## YHfGe [No. 139]
r²SCAN results
N_4d(E$_{F}$) of Y in states/(eV·Y atom): 0.63
N_5d(E$_{F}$) of Hf in states/(eV·Hf atom): 1.06
N_4s(E$_{F}$) of Ge in states/(eV·Ge atom): 0.007
N_4p(E$_{F}$) of Ge in states/(eV·Ge atom): 0.17

## Pt$_{3}$Cu$_{2}$ [No. 164]
r²SCAN results
average interband ε₂ between 800 and 2500 nm: 45

## La$_{2}$RhPdP$_{2}$O$_{2}$ [No. 115]
r²SCAN results
spectral width of the hyperbolic regime: 1.25 eV
average interband ε₂ between 800 and 2500 nm: 5.2

## ZrCu$_{2}$Zn [No. 225]
r²SCAN results
electron occupation of the 4d subshell per zirconium atom: 3.7
barycentre of the filled part of the Zr 4d band referenced to the Fermi energy: -2.25 eV
electron occupation of the 3d subshell per copper atom: 9.7
barycentre of the filled part of the Cu 3d band referenced to the Fermi energy: -3.32 eV
electron occupation of the 3d subshell per zinc atom: 9.9
barycentre of the filled part of the Zn 3d band referenced to the Fermi energy: -7.13 eV

## Y$_{5}$Sn$_{3}$ [No. 193]
r²SCAN results
density of states at the Fermi energy: 0.51 per eV per atom

## C$_{10}$H$_{14}$Cd$_{2}$Cl$_{4}$CuN$_{4}$O$_{8}$ [No. 2]
r²SCAN+rVV10 results
energy above the convex hull: 169 meV/atom
cohesion energy: 4.46 eV per atom
mass density: 2.43 g cm⁻³

## (H$_{3}$O)F [No. 62]
r²SCAN+rVV10 results
m$_{e}$*[010]: 0.52 m0
m$_{e}$*[001]: 0.54 m0
electron effective mass along the a axis: 0.56 m0

## Sc$_{2}$Ir$_{3}$Ga$_{9}$ [No. 63]
r²SCAN results
DOS at E$_{F}$ with SOC: 0.26 per eV per atom

## CaCu$_{2}$O$_{4}$ [No. 53], T = 300 K
r²SCAN results
frequency below which phonons contribute 50% of κ$_{L}$: 76 cm^-1
frequency below which phonons contribute 90% of κ$_{L}$: 203 cm^-1

## P21/m HfTe3(001) on Fm-3m Cu(110), fit 2
r²SCAN+rVV10 results
ideal work of separation (W$_{sep}$): 1.32 J/m²
shortest interatomic distance across the interface: 2.56 angstrom
work function of HfTe$_{3}$ minus that of Cu: 0.545 eV

## Mn$_{3}$Fe [No. 123], (1 0 1)-oriented surface
r²SCAN results
surface energy σ: 2.09 J/m²

## Cs2SbOF5 [I4mm]
r²SCAN results
remark: doubtful
hole conductivity effective mass (directional harmonic mean): 3.440 m0

## K$_{2}$Np$_{2}$PuSe$_{6}$ [No. 12]
r²SCAN+rVV10 results
Bader volume averaged over K sites: 22.3 Å3
Bader volume averaged over Np sites: 21.6 Å3
Bader volume averaged over Pu sites: 20.9 Å3
Bader volume averaged over Se sites: 39.2 Å3

## ordered Ta$_{0.5}$Nb$_{0.5}$S$_{2}$ [No. 6]
r²SCAN+D3(BJ) results
remark: doubtful: the cells may differ in a second way, such as a distortion that only some of them made, so their differences needn't come from the stated change
density of states within about 0.4 eV of the Fermi energy: 0.612 states/eV per atom
mixing enthalpy with respect to R3m TaS$_{2}$ and R3m NbS$_{2}$: -4.632 meV/atom

## La$_{2}$ZrCu [No. 65]
r²SCAN results
average partial charge on lanthanum by Bader partitioning: 0.42 e
average partial charge on zirconium by Bader partitioning: 0.58 e
average partial charge on copper by Bader partitioning: -1.42 e

## Ta$_{2}$O$_{3}$ [No. 83]
r²SCAN+rVV10 results
calculated bandgap: 0.00 eV

## ordered Cd$_{0.5}$Zn$_{0.5}$S$_{0.25}$Te$_{0.75}$ [No. 160], lattice parameters set to Mg$_{2}$Zn$_{2}$STe$_{3}$ values
HSE06 results
calculated smallest direct gap: 0.982 eV
Voigt–Reuss–Hill shear modulus: 17.76 GPa
Hill Young's modulus E$_{H}$: 47.83 GPa
elastic constant C$_{11}$: 74.96 GPa
elastic constant C$_{12}$: 38.38 GPa
elastic constant C$_{13}$: 36.79 GPa

## Li$_{5}$NpO$_{6}$ [No. 12]
r²SCAN results
energy above the convex hull: 0.0 meV/atom
cohesion energy: 4.90 eV per atom
mass density: 5.38 g cm⁻³
formation energy per atom including spin-orbit coupling: -2.494 eV per atom

## KAlSe$_{2}$ [No. 140]
PBEsol results
min. optical phonon freq. at Γ (imag. as negative): 79.45 cm^-1
⟨ε$_{∞}$⟩: 5.107
lattice thermal conductivity (κ$_{xx}$ + κ$_{yy}$ + κ$_{zz}$)/3 at 300 K: 2.684 W m⁻¹ K⁻¹
κ$_{L}$ perpendicular to c at 300 K: 1.162 W m⁻¹ K⁻¹
lattice thermal conductivity parallel to c (300 K): 5.728 W m⁻¹ K⁻¹
direction-averaged lattice contribution to the thermal conductivity at 300 K with every element isotopically pure: 2.738 W m⁻¹ K⁻¹

## LaRhGe$_{3}$ [No. 107]
r²SCAN results
N_5d(E$_{F}$) of La in states/(eV·La atom): 0.25
N_4f(E$_{F}$) of La in states/(eV·La atom): 0.099
N_4d(E$_{F}$) of Rh in states/(eV·Rh atom): 0.33
N_4s(E$_{F}$) of Ge in states/(eV·Ge atom): 0.044
N_4p(E$_{F}$) of Ge in states/(eV·Ge atom): 0.22

## ordered Sr$_{0.5}$Ca$_{0.5}$Ge [No. 26], (0 1 0)-oriented surface, terminated by CaGe over SrGe
r²SCAN results
electron work function: 3.13 eV

## TaRuGe [No. 187]
PET-MAD-S 1.6 (machine-learned potential) results
min. optical phonon freq. at Γ (imag. as negative): 36.73 cm^-1

## Yb$_{3}$Zn$_{11}$ [No. 71]
r²SCAN results
reflectivity (450 nm): 62 %
reflectivity (550 nm): 63 %
reflectivity (633 nm): 71 %
reflectivity (650 nm): 71 %

## LiMnO(PO$_{4}$) [No. 2]
r²SCAN+U results
elastic stiffness constant C$_{44}$: 103 GPa
elastic stiffness constant C$_{55}$: 76.7 GPa
elastic stiffness constant C$_{66}$: 25.1 GPa
elastic stiffness constant C$_{14}$: 12.1 GPa
elastic stiffness constant C$_{15}$: 0.8 GPa
elastic stiffness constant C$_{16}$: -24.1 GPa

## Bi$_{3}$O$_{2}$S$_{3}$ [No. 139], lithium interstitial (Li$_\text{i}$)
a hydrogen-like model (on r²SCAN+rVV10's band mass) results
remark: a hydrogen-like estimate
donor ionization energy: 0.00 eV
min(E$_{T}$ − E$_{V}$, E$_{C}$ − E$_{T}$) for the deepest defect level: 0.00 eV

## ordered Cd$_{0.2}$Zn$_{0.8}$Te [No. 160]
vdW-DF-cx results
enthalpy of formation: -0.36 eV per atom

## MgW$_{2}$N$_{4}$ [No. 58], (1 1 0)-oriented surface
r²SCAN results
surface energy σ: 1.38 J/m²

## BaAgP(11$\bar{2}$0) (P6$_{3}$/mmc) covered by KYS$_{2}$(10$\bar{1}$4) (R$\bar{3}$m)
r²SCAN+rVV10 results
ideal work of separation (W$_{sep}$): 0.732 J/m²
shortest interatomic distance across the interface: 2.73 angstrom
interface dipole: -0.0403 eV

## BaB$_{4}$O$_{7}$ [No. 31]
r²SCAN results
upper bound on the polarization switching barrier: 127 meV/atom
upper bound on the polar well depth: 71.3 meV/atom
upper bound on the ideal switching field: 395 MV/cm
total-energy difference E(nonpolar reference) − E(polar): 107 meV/atom

## NbPtCu$_{4}$ [No. 216], -1.6% isotropic strain within the (110) plane
MACE-MPA-0 (machine-learned potential) results
volume: 12.8 Å³/atom

## CsScIn2I6 [R3]
r²SCAN+rVV10 results
energy above the convex hull: 89 meV/atom
cohesion energy: 2.98 eV per atom
mass density: 4.28 g cm⁻³
formation energy per atom including spin-orbit coupling: -1.058 eV per atom

## SrMg$_{2}$Ga$_{4}$ [No. 71]
r²SCAN results
bulk elastic modulus: 50 GPa